Computed values

formula & symmetry & case & measured & functional & remark & result \\
\hline
Hf₃TaSe₈ & No. 10 & isolated sheet, N = 2 layers & - & rev-vdW-DF2 & - & cleaving energy 0.39 J m-2 \\
HfNi₂Pd & No. 123 & - & - & r²SCAN & - & unscreened Drude plasma energy 2.56 eV; lowest principal unscreened plasma frequency 2.24 eV; energy of the lowest plasmon mode 15.36 eV; solar absorptivity of the opaque material 42 %; fraction of daylight transmitted by a 10-nm-thick film 9 %; energy width ΔE of the hyperbolic window 0.00 eV \\
ScCrAsO₆ & No. 102 & - & - & r2SCAN+U & - & Curie temperature 26 K; magnetic ordering temperature in the mean-field approximation 35 K; Weiss temperature 35 K; energy width of the spin-wave spectrum 20 meV; spin-wave stiffness coefficient 34 meV Å²; exchange stiffness 0.30 pJ/m \\
27R-silicon carbide & No. 160 & aluminum-on-carbon substitution (AlC), Wyckoff position 3a (0, 0, 0.03) & - & HSE & - & (+/3+) level relative to the valence band maximum 0.85 eV; (+/3+) level's depth below the conduction band minimum 2.07 eV \\
Cu3RhF9 & Cc & - & - & r2SCAN+U & - & average QTAIM charge of Cu 1.45 e; average QTAIM charge of Rh 1.69 e; average QTAIM charge of F -0.67 e \\
TlReCl₄ & No. 2 & - & - & r2SCAN+rVV10 & - & absolute local spin moment on Re including SOC 0.67 μB \\
rhombohedral bismuth & - & - & bulk modulus 31 GPa (polycrystal) & optB88-vdW, Reuss's bound, as under hydrostatic pressure & - & bulk modulus B 31 GPa \\
Ta₃Mn & No. 71 & - & - & r²SCAN & - & lightness (L*) 82; a* 0.00; b* coordinate in CIELAB colour space 1; CIELAB chroma C* 1 \\
Sr₂Pd₃AuZn₄ & No. 115 & - & - & r²SCAN & - & imaginary part of the interband dielectric function at 3 eV 6.0; imaginary part of the interband dielectric function at 5 eV 3.1 \\
BaCuMnTe₃ & No. 11 & - & - & SOGGA & doubtful: it includes the strain energy of another functional's geometry & enthalpy of formation -0.59 eV atom⁻¹ \\
La₂Ir₄InSi₃ & No. 115 & - & - & r²SCAN & - & total DOS at the Fermi energy calculated with SOC 0.49 per eV per atom \\
La₂ZnMnO₆ & No. 148 & - & - & r2SCAN+U & - & electron effective mass for density of states calculations 2.9 mₑ; 300 K effective density of conduction-band states NC 1.2e+20 cm^-3; energy separation to the next conduction band of the same spin 0.50 eV; hole eff. mass 1.5 mₑ; hole DOS mass mdh 7.7 mₑ; effective density of states for holes at T = 300 K 5.3e+20 cm^-3 \\
C₁₆H₃₀N₂O₄ & No. 5 & - & - & HSE & - & calculated smallest direct band-gap energy Eg,dir 6.65 eV; calculated band gap in the presence of spin-orbit coupling 6.64 eV \\
Ti₂IrPd₅ & No. 55 & - & - & r²SCAN & - & average QTAIM atomic volume of Ti 9.3 Å3; average QTAIM atomic volume of Ir 18.3 Å3; average QTAIM atomic volume of Pd 16.1 Å3 \\
zinc tin arsenide (100) (I4̄2d)/cadmium selenide (100) (F4̄3m), lattice match 3 & - & - & - & r2SCAN+rVV10 with dielectric-dependent hybrid r2SCAN band edges & not checked against measurements & VBM of ZnSnAs₂ relative to CdSe 0.83 eV; CBM of ZnSnAs₂ relative to CdSe -0.30 eV \\
Cu₂ScO₄ & No. 15 & - & - & r²SCAN & - & net spin moment 0.00 μB/atom \\
Y₃Cu₇Al₂ & No. 166 & - & - & r²SCAN & - & Al-site Vzz -1.40 ×10²¹ V/m²; ηQ(Al) 0.00; abs(CQ) for Al 4.95 MHz; Al NQR frequency ν_NQR (highest line) 1.48 MHz \\
α-beryllium chloride & - & gallium-on-beryllium substitution (GaBe), Δμ at the growth limit of lowest defect ΔHf & - & r2SCAN+rVV10 with HSE06 band edges & - & E_f(q = +1, EF = E_VBM) -2.01 eV; E_f(q = 0, EF = E_VBM) 1.68 eV; E_f(q = -1, EF = E_VBM) 5.90 eV; E_f(q = -2, EF = E_VBM) 13.82 eV \\
ordered Rb₂Al₂.₅In₀.₅ & No. 44 & - & - & PBEsol+D3(BJ) & - & near-Fermi-level density of states (DOS, window half-width ≈ 0.4 eV) 0.176 states/eV per atom \\
Zr₂CSb & No. 194 & - & - & r²SCAN & - & Drude plasma energy 4.8 eV; r.m.s. band velocity at the Fermi level 0.57 ×10⁶ m/s; logarithmic average phonon frequency ω_log 17 meV; root-mean-square phonon energy ħω_2 weighted by electron–phonon coupling 28 meV; λ⟨(ħω)²⟩ 440 meV²; median phonon energy weighted by α²F(ω)/ω 17 meV \\
NiAl₂O₄ (nickel aluminate) & No. 8 & - & - & HSE & - & calculated smallest direct band-gap energy Eg,dir 3.93 eV \\
BaPdSb & No. 187 & - & - & GGA-PBEsol & - & elastic constant C13 33.81 GPa; elastic constant C33 65.90 GPa; elastic constant C44 22.37 GPa; orientationally averaged unscreened plasma frequency 4.126 eV; Drude ħω_p (ab-plane component) 4.916 eV; Drude plasma energy ħω_p along the c axis 1.653 eV \\
YIrSi₃ & No. 107 & germanium-on-silicon substitution (GeSi) (5-fold site), 1 out of 15 & - & rMS-RPBEl & doubtful: it includes the strain energy of another functional's geometry & ΔE_sub 0.17 eV \\
CH₃CoNa₃O₇P₂ & No. 11 & (100) surface, terminated by O (out of PO) over 2 H, C, P (out of PO) and Na, from the bulk band edges & - & r2SCAN+rVV10 & - & CBM depth below vacuum 2.87 eV \\